When GeSiSe4 in I-4, tetragonal is calculated with HSE06, the cell volume is 330.8 Å³, the number of formula units Z is 2 and the volume per atom is 27.57 Å³.

When SrAl2B2O7 in R32, rhombohedral is calculated with r²SCAN, the cell volume (hexagonal axes) is 503.0 Å³ and the number of formula units Z is 3.

We ran rVV10 on vanadium ditelluride in P-6m2, hexagonal and found that its cell volume (9 atoms) is 246.7 Å³.

When CdHgGeSiP4 in I-4, tetragonal is calculated with r2SCAN+rVV10, the cell volume is 345.9 Å³ and the number of formula units Z is 2.

We ran r2SCAN+U on Na2BaCrO4 in I-42m, tetragonal and found that its cell volume (16 atoms) is 236.8 Å³.

We ran PBEsol on ScInAl2N4 in Cmmm, orthorhombic and found that its cell volume is 165.4 Å³ and its number of formula units Z is 2.

When Sr2NbRuO6 in P4/mcc, tetragonal is calculated with SevenNet-0 (machine-learned potential), the cell volume (Z = 2) is 260.9 Å³.

When CaMg2Sb2 in P-3m1, trigonal is calculated with HSE06, the cell volume (5 atoms) is 142.2 Å³.

We ran PET-OMAD-S (machine-learned potential) on SnGe6Si in Amm2, orthorhombic and found that its cell volume is 381.2 Å³ and its number of formula units Z is 2.

When HfNiBi in F-43m, cubic is calculated with r²SCAN, the cell volume is 240.0 Å³, the number of atoms in the cell is 12 and the volume per atom is 20.00 Å³.

We ran PET-MAD-S 1.6 (machine-learned potential) on KIn3F4 in Pm and found that its cell volume (Z = 1) is 161.9 Å³ and its volume per atom is 20.24 Å³.

We ran PBEsol on PuIn in P4/mmm and found that its cell volume is 47.60 Å³ and its number of atoms in the cell is 2.

We ran PET-OMat-S (machine-learned potential) on ruthenium in Pm-3n, cubic and found that its cell volume is 113.5 Å³, its number of atoms in the cell is 8 and its volume per atom is 14.19 Å³.

We ran r²SCAN on Sn3Bi2Se3Te3 in C2/m and found that its cell volume is 687.5 Å³ and its number of formula units Z is 2.

When Mn2SnSi in P-6m2 is calculated with PBEsol, the cell volume is 187.4 Å³, the number of formula units Z is 3 and the volume per atom is 15.62 Å³.

When Ba2ZnSe3 in Cmc2_1, orthorhombic is calculated with r2SCAN+rVV10, the cell volume (Z = 4) is 714.0 Å³.

We ran r²SCAN on Ti6AlC2H in R3m, rhombohedral and found that its cell volume (hexagonal axes) is 397.2 Å³ and its number of atoms in the cell is 30.

When SbOCl3 in C2/m is calculated with r2SCAN+D3(BJ), the cell volume (20 atoms) is 455.7 Å³.

When LaAgCu2F8 in I-4 is calculated with r2SCAN+U, the cell volume (24 atoms) is 334.8 Å³ and the volume per atom is 13.95 Å³.

When Ba2CuMoSe6 in I4/m, tetragonal is calculated with PBEsol, the cell volume (20 atoms) is 504.1 Å³.

When Lu3TiN4 in Pm-3m, cubic is calculated with PET-OMAD-S (machine-learned potential), the cell volume (8 atoms) is 94.38 Å³.

When B2 NiAl in Pm-3m is calculated with PBE, the cell volume is 24.27 Å³, the number of atoms in the cell is 2 and the volume per atom is 12.13 Å³.

We ran HSE06 on BaCaSnAsP in Cmc2_1, orthorhombic and found that its cell volume (20 atoms) is 590.5 Å³.

We ran PBEsol on Rb2Pt3S4 in Fmmm and found that its cell volume (Z = 4) is 888.8 Å³ and its volume per atom is 24.69 Å³.

We ran LDA on rh-indium(III) oxide and found that its cell volume (hexagonal axes) is 373.3 Å³ and its number of formula units Z is 6.

We ran r2SCAN+D3(BJ) on RbLiCl2 in Cmcm, orthorhombic and found that its cell volume is 417.0 Å³ and its number of formula units Z is 4.

When Pd3Au3Cu3InSn2 in P-1, triclinic is calculated with PET-MAD-S 1.6 (machine-learned potential), the cell volume is 195.0 Å³, the number of formula units Z is 1 and the volume per atom is 16.25 Å³.

We ran LDA on Ge3C2 in Cm, monoclinic and found that its cell volume (20 atoms) is 268.8 Å³ and its volume per atom is 13.44 Å³.

We ran PBEsol on Sc2Al3B3N8 in Pm, monoclinic and found that its cell volume is 150.8 Å³ and its number of formula units Z is 1.

When 3R-silver aluminate is calculated with BLYP, the cell volume (hexagonal axes, 12 atoms) is 142.8 Å³.

We ran r²SCAN on Y3Sc2InN6 in P2/m, monoclinic and found that its cell volume is 160.3 Å³, its number of formula units Z is 1 and its volume per atom is 13.36 Å³.

When NbPd3 in P63/mmc is calculated with PBEsol, the cell volume (Z = 2) is 120.0 Å³ and the volume per atom is 14.99 Å³.